Calculated properties

DFT (PBE) gives Rb2SbCl6 in P4/mmm, no. 123 a unit-cell volume (18 atoms) of 578.2 Å³ and a volume per atom of 32.12 Å³.
AM05 gives perovskite cadmium metastannate a unit-cell volume (20 atoms) of 244.6 Å³.
PET-OMat-S (machine-learned potential) predicts that InCuNiSn in F-43m, no. 216 has a unit-cell volume of 287.0 Å³, a number of formula units Z of 4 and a volume per atom of 17.94 Å³.
DFT-LDA gives Sr2HfRuO6 in I4/m, no. 87 a unit-cell volume of 247.1 Å³, a number of formula units Z of 2 and a volume per atom of 12.36 Å³.
DFT (PBE) gives AlIn3 in I4/mmm, no. 139 a unit-cell volume of 200.2 Å³ and a number of atoms in the cell of 8.
DFT (PBEsol) gives sulfurous anhydride (SO2) in Ama2, no. 40 (remark: doubtful) a unit-cell volume of 174.1 Å³ and a number of formula units Z of 4.
SOGGA gives CaCuSi2 in P63/mmc, no. 194 a unit-cell volume (Z = 2) of 141.8 Å³.
PET-OMat-S (machine-learned potential) predicts that GeTi3O8 in P2/m, no. 10 has a unit-cell volume (Z = 1) of 125.7 Å³ and a volume per atom of 10.48 Å³.
HSE12+SOC gives alpha-PbO2 in Pbcn a unit-cell volume of 159.2 Å³ and a number of atoms in the cell of 12.
MACE-MPA-0 (machine-learned potential) predicts that Ba2SrPBi in P4/mmm, no. 123 has a unit-cell volume of 201.8 Å³ and a number of formula units Z of 1.
MACE-MPA-0 (machine-learned potential) predicts that Hf3SnO8 in I212121, no. 24 has a unit-cell volume (Z = 4) of 682.5 Å³.
DFT (PBE) predicts that LaYTa2O8 in Cm, no. 8 has a unit-cell volume (24 atoms) of 386.1 Å³.
HSE06+D3(BJ) predicts that SiGeS2 in Cm, no. 8 has a unit-cell volume of 177.2 Å³ and a number of formula units Z of 2.
r2SCAN meta-GGA predicts that Ba3Ga2O6 in R-3c, no. 167 has a unit-cell volume (hexagonal axes) of 1187 Å³ and a number of atoms in the cell of 66.
r²SCAN+D3 predicts that zircon-type cerium(III) vanadate has a unit-cell volume of 349.4 Å³ and a number of atoms in the cell of 24.
DFT (PBE) predicts that hP16-tungsten triboride has a unit-cell volume (Z = 4) of 148.0 Å³.
DFT (PBE) predicts that Hg2SeTe in R3m, no. 160 has a unit-cell volume (hexagonal axes) of 408.1 Å³, a number of atoms in the cell of 12 and a volume per atom of 34.01 Å³.
r²SCAN+SOC gives K2PdClBr3 in Amm2, no. 38 a unit-cell volume of 458.0 Å³ and a number of atoms in the cell of 14.
r²SCAN+rVV10 gives BaAg3 in Pmma a unit-cell volume of 203.2 Å³ and a number of atoms in the cell of 8.
PET-MAD-S 1.6 (machine-learned potential) gives NaLi3AgCl3Br2 in Imm2, no. 44 a unit-cell volume (20 atoms) of 413.5 Å³.
r²SCAN+rVV10 predicts that 2H-tantalum(IV) telluride has a unit-cell volume of 166.5 Å³ and a number of formula units Z of 2.
PET-OMAD-S (machine-learned potential) predicts that LaLuS3 in Pnma has a unit-cell volume of 474.8 Å³, a number of formula units Z of 4 and a volume per atom of 23.74 Å³.
SevenNet-l3i5 (machine-learned potential) gives Zn3Cd3S5Se in P1, no. 1 a unit-cell volume of 283.6 Å³, a number of atoms in the cell of 12 and a volume per atom of 23.63 Å³.
rigid-ion Morse (force field) predicts that lithium titanosilicate (Li2TiSiO5) in P4/nmm, no. 129 (remark: doubtful: it relaxed to a cell whose proportions differ from the given one's by over 8%) has a unit-cell volume of 175.1 Å³, a number of formula units Z of 2 and a volume per atom of 9.728 Å³.
r2SCAN meta-GGA gives BaNb2Co2As4 in P21/m, no. 11 a unit-cell volume (Z = 2) of 359.5 Å³.
r²SCANh predicts that BaCuO2 in P42/mmc has a unit-cell volume of 119.8 Å³ and a number of formula units Z of 2.
AM05 gives perovskite lanthanum scandium oxide a unit-cell volume of 262.2 Å³ and a number of formula units Z of 4.
DFT-LDA gives Pd2CuGa in P4/mmm, no. 123 a unit-cell volume (Z = 1) of 52.52 Å³.
MS1 gives InAlSb2 in R3m a unit-cell volume (hexagonal axes) of 388.3 Å³, a number of atoms in the cell of 12 and a volume per atom of 32.35 Å³.
r2SCAN meta-GGA predicts that VPd6Hg in P4/mmm, no. 123 has a unit-cell volume (Z = 1) of 122.3 Å³ and a volume per atom of 15.29 Å³.
r²SCAN+U predicts that Ga2Cr4O9 in P-3c1, no. 165 has a unit-cell volume (Z = 2) of 291.3 Å³.
r2SCAN meta-GGA gives Sc4SnGeC in Cmcm a unit-cell volume (Z = 4) of 562.2 Å³.